Formula & Space group & Case & Functional & Remark & Defect formation energy E^f for a mid-gap Fermi level [eV] \\
\hline
2H-WSe$_2$ & - & Pt at the W position, in the growth that favours it most & r2SCAN+rVV10 with HSE06 band edges & - & 3.04 \\
orthorhombic AgSrAsO$_4$ & Cmcm & Si at the As position, in equilibrium with the phases into which the crystal would decompose & r2SCAN with HSE06 band edges & further charges may be stable & 1.18 \\